Simulation summary

* zinc tin oxide (Zn2SnO4) in Cmmm, #65, O-site N (N_O), site 4g at 0.25 0 0, in the growth that favours it most: r2SCAN with HSE06 band edges (remark: further charges may be stable) formation energy with Fermi level at valence band top (charge 0) 3.06 eV, formation energy with Fermi level at valence band top (charge -1) 4.12 eV
* BaO8P2Si in C2/m, #12, H at an interstitial site (H_i), in the growth that favours it most: r2SCAN with HSE06 band edges formation energy with Fermi level at valence band top (charge +1) -1.72 eV, formation energy with Fermi level at valence band top (charge 0) 3.08 eV, formation energy with Fermi level at valence band top (charge -1) 7.18 eV
* Mg2Al2Se5 in P-3m1, Mg on Al's site, in the growth that favours it most: r2SCAN+rVV10 with HSE06 band edges (remark: further charges may be stable) formation energy with Fermi level at valence band top (charge 0) 0.16 eV, formation energy with Fermi level at valence band top (charge -1) 0.73 eV
* beta-La2O6W in P2_12_12_1, #19, O-site C (C_O), site 4a at 0.17 0.3 0.25, in the growth that favours it most: r2SCAN with HSE06 band edges (remark: further charges may be stable) formation energy with Fermi level at valence band top (charge +4) -8.07 eV, formation energy with Fermi level at valence band top (charge +3) -4.93 eV, formation energy with Fermi level at valence band top (charge +2) -2.10 eV, formation energy with Fermi level at valence band top (charge +1) 1.14 eV, formation energy with Fermi level at valence band top (charge 0) 4.54 eV, formation energy with Fermi level at valence band top (charge -1) 7.26 eV
* BrGaPo in P2_1/c, #14, Ga vacancy (V_Ga), in the growth that favours it most: r2SCAN+rVV10 with HSE06 band edges formation energy with Fermi level at valence band top (charge -3) 6.38 eV
* Ca5Sn2As6 in Pbam, interstitial Sn, in the growth that favours it most: r2SCAN+rVV10 with HSE06 band edges formation energy with Fermi level at valence band top (charge +4) 2.95 eV, formation energy with Fermi level at valence band top (charge +3) 2.67 eV, formation energy with Fermi level at valence band top (charge +2) 2.17 eV, formation energy with Fermi level at valence band top (charge +1) 2.57 eV, formation energy with Fermi level at valence band top (charge 0) 2.69 eV, formation energy with Fermi level at valence band top (charge -1) 2.98 eV
* SbScTe3 in Pnma, #62, Te vacancy (V_Te), site 4c at 0.29 0.25 0.21, in the growth that favours it most: r2SCAN+rVV10 with HSE06 band edges (remark: further charges may be stable) formation energy with Fermi level at valence band top (charge +2) 1.13 eV, formation energy with Fermi level at valence band top (charge +1) 1.49 eV, formation energy with Fermi level at valence band top (charge 0) 1.52 eV, formation energy with Fermi level at valence band top (charge -1) 2.06 eV, formation energy with Fermi level at valence band top (charge -2) 2.88 eV
* Bi10O12(SeO4)3 in C2, interstitial Li, in equilibrium with the phases into which the crystal would decompose: r2SCAN with HSE06 band edges (remark: further charges may be stable) formation energy with Fermi level at valence band top (charge +1) -0.90 eV
* CaHNaO4Si in P2_1, #4, Na vacancy (V_Na), in the growth that favours it most: r2SCAN with HSE06 band edges (remark: further charges may be stable) formation energy with Fermi level at valence band top (charge 0) 1.48 eV, formation energy with Fermi level at valence band top (charge -1) 3.36 eV
* cubic CdSe in F-43m, #216, Se-site O (O_Se), in the growth that favours it most: r2SCAN+rVV10 with HSE06 band edges formation energy with Fermi level at valence band top (charge 0) 0.84 eV, formation energy with Fermi level at valence band top (charge -1) 3.17 eV
* strontium gallium tantalum oxide (Sr2GaTaO6) in I4/m, #87, Ta-site Ti (Ti_Ta), in the growth that favours it most: r2SCAN with HSE06 band edges formation energy with Fermi level at valence band top (charge 0) 1.30 eV, formation energy with Fermi level at valence band top (charge -1) 2.19 eV, formation energy with Fermi level at valence band top (charge -2) 7.23 eV
* CuHg2BS4 in I-4, B vacancy, in the growth that favours it most: r2SCAN with HSE06 band edges formation energy with Fermi level at valence band top (charge +3) 1.75 eV, formation energy with Fermi level at valence band top (charge +1) 1.76 eV, formation energy with Fermi level at valence band top (charge -1) 2.84 eV, formation energy with Fermi level at valence band top (charge -3) 4.65 eV
* B6Ca2O11 in P2_1/c, #14, O vacancy (V_O), site 4e at 0.07 0.2 0.15, in the growth that favours it most: r2SCAN with HSE06 band edges (remark: further charges may be stable) formation energy with Fermi level at valence band top (charge +2) -5.40 eV, formation energy with Fermi level at valence band top (charge +1) -1.39 eV, formation energy with Fermi level at valence band top (charge 0) 2.10 eV
* CsYCdSe3 in Cmcm, Se vacancy, site 8f at 0 0.38 0.54, in the growth that favours it most: r2SCAN+rVV10 with HSE06 band edges (remark: further charges may be stable) formation energy with Fermi level at valence band top (charge +2) -0.56 eV, formation energy with Fermi level at valence band top (charge +1) 0.35 eV, formation energy with Fermi level at valence band top (charge 0) 1.49 eV
* ordered Mg0.5Zn0.5Te in I-42d, #122, Mg-site vanadium, in the growth that favours it most: r2SCAN+rVV10 with HSE06 band edges formation energy with Fermi level at valence band top (charge +2) 0.40 eV, formation energy with Fermi level at valence band top (charge +1) 0.06 eV, formation energy with Fermi level at valence band top (charge 0) 1.10 eV, formation energy with Fermi level at valence band top (charge -1) 3.58 eV, formation energy with Fermi level at valence band top (charge -2) 6.91 eV
* sodium phosphide (NaP15) in P-1, #2, P-site Ge (Ge_P), site 2i at 0.34 0.69 0.93, in the growth that favours it most: r2SCAN+rVV10 with HSE06 band edges formation energy with Fermi level at valence band top (charge -1) 1.75 eV